Calculated properties

Calculations on S3 Ti1 (P21/m) with HSE06+D3 yield a ΔHf of -1.15 eV atom⁻¹.
With r2SCAN+D4, we obtain for N2 Tm3 (P-3m1) an energy barrier for interlayer sliding of 11.45 meV Å⁻² and an energy barrier for interlayer sliding at the more resistant gap if two exist of 11.45 meV Å⁻².
Calculations on Sr3Ta2O8 (C2/c) with DFT-r2SCAN yield a Pugh's ductility index (B/G) of 2.42, a longitudinal sound velocity of 4.84 km s⁻¹, a transverse sound velocity of 2.50 km s⁻¹, an average acoustic velocity of 2.80 km s⁻¹, a Debye temperature of 335 K and a minimum phonon thermal conductivity of 0.89 W/(m·K).
With r2SCAN and r2SCAN+rVV10, we obtain for Ba2 Mg1 P2 (Cmc21) a refractive index for light polarized along the a axis of 2.761, a nb of 2.685 and a refractive index for light polarized along the c axis of 2.798.
Calculations on Ag3 Au1 La6 (P21/m) with DFT-r2SCAN yield a calculated band gap in the presence of spin-orbit coupling of 0.00 eV.
Calculations on Ba1 Cl4 H2 (Fddd) with r2SCAN+rVV10 yield a hole eff. mass (a direction) of 2.3 m₀, a hole eff. mass (c direction) of 4.0 m₀ and a b-axis hole mass mh,b of 5.0 m₀.
Calculations on Au3Cu on Si(111) with r2SCAN with HSE06 band edges (remark: this method failed its lab check) yield an n-type barrier height of 0.71 eV and a p-type barrier height of 0.41 eV.
Calculations on Al1 Ga2 In1 Sb4 (Amm2) with DFT (LDA) (remark: without LO-TO splitting) yield a maximum zone-center phonon frequency (no LO-TO splitting) of 318 cm-1.
With HSE06 + spin-orbit coupling, we obtain for electrons in SrWN3 (P1) a S at carrier concentration 1e+18 cm⁻³ and T = 300 K of -588 μV/K, a S at carrier concentration 1e+19 cm⁻³ and T = 300 K of -391 μV/K, a S at carrier concentration 1e+20 cm⁻³ and T = 300 K of -203 μV/K and a S at carrier concentration 1e+21 cm⁻³ and T = 300 K of -59 μV/K.
With DFT-r2SCAN, we obtain for Nb1 O6 Pb1 V1 (P3) an energy above the hull (EAH) of 41 meV per atom, a crystal binding energy relative to isolated atoms of 5.87 eV atom⁻¹, a ρ_calc of 6.00 g/cm3 and a heat of formation with spin-orbit effects included of -2.388 eV atom⁻¹.
With DFT-r2SCAN, we obtain for Mo2 Rh1 Ti8 (C2/m) a ħω_p of 2.97 eV, an rms band velocity at the Fermi level of 2.36 ×10⁵ m/s, a λ × ρ0 of 14.7 ×10⁻¹⁶ Ω m², a smallest intraband plasma frequency of 2.69 eV, a maximum plasma frequency of 3.11 eV and a ρλ along the most favorable axis of 13.1 ×10⁻¹⁶ Ω m².
With DFT-PBEsol, we obtain for Mo1 Ta7 (R-3m) (+3.6% [1-100] uniaxial strain) a V/N of 17.5 Å3/atom.
With r2SCAN+U, we obtain for Al1 Ni1 O4 Zn1 (C2/c) a number of 3d electrons per zinc atom in filled states of 9.9, a DOS-weighted average of E − E_VBM over occupied Zn 3d states of -4.98 eV, a number of 3p electrons per aluminum atom in filled states of 0.6, a DOS-weighted average of E − E_VBM over occupied Al 3p states of -4.99 eV, a number of 3d electrons per nickel atom in filled states of 8.1 and a DOS-weighted average of E − E_VBM over occupied Ni 3d states of -3.57 eV.
Calculations on electrons in Ba1 F1 Pt1 (R-3m) with r2SCAN + spin-orbit coupling (remark: The undoped crystal's own electrons and holes change the coefficient by 10 μV/K or more up to 10¹⁸ per cm³ at 600 K and up to 10¹⁹ at 900 K, and the second set's often at heavier doping and lower temperature too. Those values hang on the gap, and on giving electrons and holes the same relaxation time. r2SCAN usually makes a gap too narrow. HSE06 gives these bands a gap of 0.75 eV) yield a maximum PF/τ at 600 K with a Seebeck coefficient of at least 100 μV/K in magnitude of 6.8 ×10¹⁰ W/(m K² s) and a maximum PF/τ at 900 K with a Seebeck coefficient of at least 100 μV/K in magnitude of 13 ×10¹⁰ W/(m K² s).
With DFT-r2SCAN, we obtain for Cu1 Fe1 La1 Mg1 O6 (Pc) an energy above the hull (EAH) of 81 meV per atom, a crystal binding energy relative to isolated atoms of 5.21 eV atom⁻¹ and a ρ_calc of 5.87 g/cm3.
Calculations on Bi1 Na2 Nd1 Te4 (P2/m) with r2SCAN+rVV10 yield a mh at 14° to [100] of 0.46 m₀, a b-axis hole mass mh,b of 0.52 m₀ and a mh at 14° to the (001) plane normal of 1.1 m₀.
Calculations on Hg1 Mn1 Se1 Te1 (Cm) with DFT-HSE06 yield a calculated electronic band gap of 0.63 eV.
Calculations on Ba2 Ga7 Sn1 (P-4m2) with DFT-r2SCAN yield a critical temperature Tc (Coulomb pseudopotential μ* = 0.10) of 0.43 K and a critical temperature Tc (Coulomb pseudopotential μ* = 0.16) of 0.00 K.
With DFT-r2SCAN, we obtain for Ru3Al2B2 (Cmmm) a resistivity ρ at 300 K of 42.0 μΩ cm.
Calculations on AuCu3Hg4 (P4/mmm) with r2SCAN+SOC yield a V/N of 16.9 Å3/atom.
Calculations on electrons in ZnIn3AsTe4 (P1) with r2SCAN + spin-orbit coupling yield a S at carrier concentration 1e+18 cm⁻³ and T = 600 K of -305 μV/K, a S at carrier concentration 1e+19 cm⁻³ and T = 600 K of -145 μV/K and a S at carrier concentration 1e+20 cm⁻³ and T = 600 K of -110 μV/K.
With DFT-HSE06, we obtain for Al1 Ga5 N2 P4 (P3m1) (remark: doubtful: it includes the strain energy of another functional's geometry) a ΔHf of -0.33 eV atom⁻¹.
Calculations on Ce4TiO4Te4 (C2/m) with DFT-r2SCAN yield a nearest-neighbour Ti–O distance of 1.94 Å, a nearest-neighbour Ce–O distance of 2.33 Å, a nearest-neighbour Ti–Te distance of 2.89 Å and a nearest-neighbour Ce–Te distance of 3.24 Å.
With DFT-r2SCAN, we obtain for C1 Ga2 V6 (I4/mmm) a V 3d partial density of states at the Fermi level per eV per V atom of 0.58, a Ga 4s partial density of states at the Fermi level per eV per Ga atom of 0.004, a Ga 4p partial density of states at the Fermi level per eV per Ga atom of 0.059 and a C 2p partial density of states at the Fermi level per eV per C atom of 0.027.